r²SCAN gives Hf4SbAs2P (P-6m2) a real permittivity ε′ at 633 nm of -5.3 and an imaginary part of the dielectric function at 633 nm of 20.

HSE gives Mg3NiNb2O9 (P321) a calculated band gap E<sub>g</sub> of 4.65 eV.